With r2SCAN+U, we obtain for Fe3Mo5O12 [P1, #1] a magnetic moment of 6.0 μB/formula unit.

With r2SCAN+rVV10, we obtain for BaSn3S4 [Pm] a net magnetic moment of 0.00 μB/formula unit.

With r2SCAN+rVV10, we obtain for KTmZrSe4 [Pnma] (remark: 4f moments left out) a total spin moment of 0.00 μB per formula unit.

With r2SCAN+U, we obtain for NiP3O9 [Pccn] a net magnetic moment of 0.00 μB per formula unit.

Calculations on Bi2Se3 [P63mc] with r2SCAN+rVV10 yield a net moment m per formula unit of 0.00 μ_B.

With r2SCAN+rVV10, we obtain for Cd2IPSe2Zn2 [Pc, #7] a net moment per formula unit of 0.00 μB.

With LDA, we obtain for BaFe2O6Sn [R3, #146] a total spin moment of 0.00 μB/formula unit.

With r2SCAN, we obtain for Ba3O9Ru2Sn [Cmmm, #65] (remark: another spin order may be lower) a net magnetic moment of 4.31 μB per formula unit.